formula	space group	method	maximum Pockels coefficient r_max [pm/V]	maximum electro-optic figure of merit n³r [pm/V]	maximum n³r/ε with ε along the applied field [pm/V]
Cd2ZnS3	Imm2	r²SCAN	3.31	43.0	4.77
Mg₂Te₃Zn	Cc	r²SCAN and r²SCAN+rVV10	2.69	37.6	4.58